DFT results

At the r2SCAN level, K2LiScH6 in Fm-3m shows a conventional cell volume of 557.2 Å³, a number of formula units Z of 4 and a volume per atom of 13.93 Å³. According to GFN1-xTB (tight binding), InAl₅P₆ in C222 has a conventional cell volume (24 atoms) of 535.2 Å³ and a volume per atom of 22.30 Å³. At the PBE+U level, KLa₂VO₆ in C2/m shows a conventional cell volume of 617.6 Å³ and a number of formula units Z of 4. According to r2SCAN+rVV10, UMn2C in P4/nmm has a conventional cell volume (8 atoms) of 123.0 Å³ and a volume per atom of 15.38 Å³. According to r2SCAN, SrPtGa in Pnma has a conventional cell volume of 262.7 Å³ and a number of formula units Z of 4. According to r2SCAN+D3(BJ), HgBrI in P-4m2 has a conventional cell volume (Z = 2) of 222.6 Å³. At the r2SCAN level, Ca₁₃La₃O₁₄ in P4mm shows a conventional cell volume of 467.7 Å³ and a number of formula units Z of 1. At the PBE level, HfZr₂N₃ in P2₁/m shows a conventional cell volume of 143.9 Å³ and a number of atoms in the cell of 12. At the r2SCAN level, Ca₂ZrO₃ in P6₃/mmc shows a conventional cell volume of 154.7 Å³ and a number of atoms in the cell of 12. According to PBEsol, FeIn4 in Im-3m has a conventional cell volume (Z = 2) of 219.1 Å³ and a volume per atom of 21.91 Å³. At the optB88-vdW level, ZnGe2 in Fm-3m shows a conventional cell volume (Z = 4) of 240.2 Å³. At the PBE level, KTaO3 in Pm-3m shows a conventional cell volume of 65.18 Å³ and a number of atoms in the cell of 5. According to r2SCAN, Hf₅Ru₈In₅ in C2/m has a conventional cell volume of 643.0 Å³ and a number of atoms in the cell of 36. According to SCAN, CsNaF₃ in Pm3̄m has a conventional cell volume (5 atoms) of 86.13 Å³. According to r2SCAN, Fe₄Si in R3̄m has a conventional cell volume (hexagonal axes) of 170.5 Å³ and a number of atoms in the cell of 15. At the r2SCAN level, Sr3MgGe2O8 in C2/c shows a conventional cell volume (56 atoms) of 758.2 Å³. According to r2SCAN, ErSiH in Cmcm has a conventional cell volume of 172.0 Å³, a number of formula units Z of 4 and a volume per atom of 14.33 Å³. According to HSE06, Cu₃AsSe₄ in P4̄3m has a conventional cell volume (Z = 1) of 172.9 Å³ and a volume per atom of 21.61 Å³. According to r2SCAN, rh-diindium trioxide has a conventional cell volume (hexagonal axes, Z = 6) of 382.5 Å³. According to PET-OMat-S+D3(BJ) (machine-learned potential), Sn3Si2Ge in Imm2 has a conventional cell volume (12 atoms) of 329.7 Å³. At the PBEsol level, CdGaSbSe in R3m shows a conventional cell volume (hexagonal axes, 12 atoms) of 340.5 Å³ and a volume per atom of 28.37 Å³. At the r2SCAN level, Sc₆Ir₂B in Fm3̄m shows a conventional cell volume (36 atoms) of 676.4 Å³. According to r2SCAN, Rb₂NpF₇ in C2/c has a conventional cell volume of 650.0 Å³ and a number of atoms in the cell of 40. According to PBE, HoPt₂Ge₂ in P4/nmm has a conventional cell volume of 186.4 Å³ and a number of formula units Z of 2.